Simulation summary

Within r²SCAN, CsPdGaSe3 [Cmcm] is found to have a density of 4.33 g/cm^3, an energy relative to competing phases of 89 meV/atom and an energy of cohesion of 3.35 eV atom⁻¹.